First-principles data

Ca7Mn5O24SrTi3 (Cm) / r2SCAN+U / conduction-band effective mass 0.69 m0
SnGe2O6 (Ima2) / HISS / conduction-band effective mass 0.38 m0
Na2O7SrU2 (I4/mmm) / r2SCAN+U / conduction-band effective mass 5.60 m0
Cd2K11Sb5 (P-1) / r2SCAN+rVV10 / conduction-band effective mass 0.19 m0
La3MoO6 (R-3) / r2SCAN+U / conduction-band effective mass 2.90 m0
AlBiS3 (P21/c) / r2SCAN+rVV10 / conduction-band effective mass 1.20 m0
Co3Cr3O16Sb2 (P1) / r2SCAN+U / conduction-band effective mass 7.40 m0
Cu2Se2TeTi (Imm2), +3% (001) biaxial strain / PBEsol (remark: doubtful: the gap is so narrow that the bands may be inverted) / conduction-band effective mass 0.80 m0
PbSe2Te2Zn3 (Amm2) / PBEsol / conduction-band effective mass 0.30 m0
α-mercury(II) chromate / r2SCAN / conduction-band effective mass 3.00 m0
Ag2K2S4Ti (C222) / r2SCAN+rVV10 / conduction-band effective mass 0.98 m0
indium(II) telluride (C2/m) / r2SCAN+rVV10 / conduction-band effective mass 0.17 m0 [experiment: InTe (tetragonal, I4/mcm): electron mass = 0.09 m_e]